First-principles data

According to PET-OMAD-S (machine-learned potential), Zn5Sn (R32) has a volume of the conventional unit cell (hexagonal axes) of 312.3 Å³, a number of atoms in the cell of 18 and a volume per atom of 17.35 Å³.